Simulation summary

amorphous Si59Ca26B15 oxynitride with 39% N by r²SCAN+rVV10 (remark: a learned potential made the glass) → harmonic lattice specific heat C_V at 500 K 0.951 J g⁻¹ K⁻¹, harmonic lattice specific heat C_V at 600 K 1.01 J g⁻¹ K⁻¹
Cu44Zr44Al8Co2Hf2 glass (at.%) by r2SCAN meta-GGA (remark: a learned potential made the glass) → harmonic lattice specific heat C_V at 500 K 0.326 J g⁻¹ K⁻¹, harmonic lattice specific heat C_V at 600 K 0.328 J g⁻¹ K⁻¹